G0W0@r²SCAN run on orthorhombic CaGe2O5 finished: calculated minimum direct gap minus fundamental gap from G0W0, excluding exciton binding = 0.00 eV